Computed values

Compound  Space group  Functional  Volume of the unit cell (Z = 1) [Å³]
Ti2ZrMoSe7Te  Pm, monoclinic  r²SCAN+rVV10  279.4